Computed values

When RuNbO4 (P21/c) is calculated with r2SCANh, the unit cell volume (Z = 4) is 260.6 Å³.
We ran MACE-MPA-0 (machine-learned potential) on RhCoP (F-43m) and found that its unit cell volume (Z = 4) is 153.0 Å³.
When dicopper tin trisulfide (Imm2) is calculated with DFT (r2SCAN), the unit cell volume is 239.8 Å³ and the number of atoms in the cell is 12.
We ran DFT (r2SCAN) on TiNiPt2 (Cmcm) and found that its unit cell volume is 222.6 Å³, its number of formula units Z is 4 and its volume per atom is 13.91 Å³.